Computed values

GeSi3 [P3m1]; PBE; unit cell volume (4 atoms): 84.61 Å³
thortveitite-type Sc₂Ge₂O₇; SevenNet-l3i5 (machine-learned potential); volume of the conventional unit cell: 283.0 Å³; number of atoms in the cell: 22
Sc₂BiAs [R-3m, no. 166]; optB88-vdW; unit cell volume (hexagonal axes): 285.7 Å³; number of atoms in the cell: 12
zinc-blende AlAs; r2SCAN+rVV10; cell volume V (8 atoms): 181.8 Å³
TiPt₅P [P4/mmm, no. 123]; HSE06; unit cell volume: 105.2 Å³; number of formula units Z: 1
CuGa₂Te₄ [Ama2, no. 40]; MACE-MPA-0 (machine-learned potential); cell volume V (Z = 4): 850.1 Å³
V4C [Pm-3m]; PBEsol; cell volume V (Z = 1): 61.06 Å³
Ga₂AlAs₃ [Imm2, no. 44]; SevenNet-0 (machine-learned potential); volume of the conventional unit cell (Z = 2): 284.4 Å³; volume per atom: 23.70 Å³
Nb₂WCN₂ [P3m1, no. 156]; PBE; cell volume (Z = 1): 65.04 Å³; volume per atom: 10.84 Å³
Sn₄P₃ [R-3m, no. 166]; PBEsol; unit cell volume (hexagonal axes, Z = 3): 475.0 Å³
Ba3Cr2O7 [Cmce]; PBE+U; volume of the unit cell (48 atoms): 678.2 Å³; volume per atom: 14.13 Å³
ordered Hf₀.₂₅Zr₀.₅Ti₀.₂₅N [I-4m2, no. 119]; r2SCAN; volume of the conventional unit cell: 182.1 Å³; number of atoms in the cell: 16
MoCoSi₄ [P4/mmm, no. 123]; r2SCAN; volume of the conventional unit cell (Z = 1): 83.94 Å³
Ag₂PdO₂ [Immm, no. 71]; PBE; unit cell volume: 142.8 Å³; number of atoms in the cell: 10; volume per atom: 14.28 Å³
Sn₃N₄ [I-43d, no. 220]; r2SCAN+D3(BJ)+SOC; cell volume V (28 atoms): 410.2 Å³
Li₂ZnSnS₄ [I-42m, no. 121]; MACE-MPA-0 (machine-learned potential); unit cell volume (16 atoms): 346.6 Å³; volume per atom: 21.66 Å³
GeCuPF [P4/mmm]; PBEsol; volume of the conventional unit cell (4 atoms): 57.86 Å³
RbAlSiO₄ [P6₃, no. 173]; r2SCAN+rVV10; cell volume (Z = 2): 208.6 Å³
stannite Cu₂HgGeS₄ [I-42m, no. 121]; LDA; unit-cell volume (16 atoms): 301.8 Å³; volume per atom: 18.86 Å³
Mo₁₁TcGe₁₂Si₁₂ [Amm2, no. 38]; r2SCAN; unit cell volume: 1019 Å³; number of formula units Z: 2
Ca2Sb2O7 [Imma]; r2SCAN; cell volume V: 559.7 Å³; number of atoms in the cell: 44; volume per atom: 12.72 Å³
Tl2Cu2GeTe4 [Fmm2]; r2SCAN+rVV10; unit-cell volume: 980.6 Å³; number of formula units Z: 4; volume per atom: 27.24 Å³
ZrAgGe [P4/nmm, no. 129]; BLYP; unit cell volume (Z = 2): 118.8 Å³
Hf₂ZrGeO₈ [Cm, no. 8]; LDA; cell volume (Z = 2): 246.6 Å³
Ca4PdN2 [Cmcm]; r2SCAN; cell volume V (Z = 4): 546.6 Å³
Li2SrSiO4 [I-42m]; PBEsol+D3; volume of the unit cell: 174.5 Å³; number of atoms in the cell: 16
sulvanite Cu3NbS4 [P-43m]; HSE06+D3; volume of the conventional unit cell (Z = 1): 158.5 Å³
LaPt₂Zn₃ [P6/mmm, no. 191]; PET-OMat-S (machine-learned potential); cell volume (Z = 1): 111.5 Å³
InTe [R-3m, no. 166]; rVV10; unit-cell volume (hexagonal axes): 448.2 Å³; number of formula units Z: 6
FeAlSb₂O₈ [P2/m, no. 10]; r2SCAN+U; unit-cell volume (Z = 1): 127.9 Å³
ZrV₂Mo [Immm, no. 71]; r2SCAN; cell volume: 133.7 Å³; number of formula units Z: 2
rock-salt BaO; PBEsol; unit cell volume: 169.4 Å³; number of atoms in the cell: 8